Computed values

## Zr$_{41}$Ca$_{27}$Hf$_{23}$Cu$_{9}$ metallic glass
r²SCAN results
remark: a learned potential made the glass; the alloy has partly unmixed
Kubo–Greenwood ρ$_{dc}$ at 300 K: 203 μΩ·cm

## Mo$_{59}$Ta$_{41}$ metallic glass
r²SCAN results
remark: a learned potential made the glass
Kubo–Greenwood ρ$_{dc}$ at 300 K: 116 μΩ·cm

## Zr$_{65}$W$_{14}$Cu$_{12}$Si$_{9}$ metallic glass
r²SCAN results
remark: a learned potential made the glass
Kubo–Greenwood ρ$_{dc}$ at 300 K: 172 μΩ·cm

## Ti$_{55}$Ta$_{30}$Cu$_{15}$ metallic glass
r²SCAN results
remark: a learned potential made the glass; some cells are partly ordered
Kubo–Greenwood ρ$_{dc}$ at 300 K: 161 μΩ·cm